Computed values

## Mg4Hg2Te3S3 in P1
DFT-LDA results
remark: doubtful: it includes the strain energy of another functional's geometry
ΔH_mix relative to Mg₂HgTe₃ (Cc) and Mg₂HgS₃ (Cc): 44.71 meV/atom